Computed values

formula & method & shortest distance across [Å] & interface dipole [eV] \\
\hline
Fm-3m Pt(100) on Fd-3m CoAl2O4(100) & r²SCAN+rVV10 & 2.07 & 1.04 \\